Simulation summary

* Fr6I5Br (space group No. 12): r2SCAN+rVV10 energy above hull (E_hull) 60 meV atom⁻¹, mass per unit volume 4.89 g cm⁻³, ΔH_f (incl. SOC) -1.717 eV/atom
* Al3BC (space group No. 194): r²SCAN mass per unit volume 2.85 g cm⁻³, E_compound − E_competing phases 8 meV atom⁻¹, energy of cohesion 5.11 eV/atom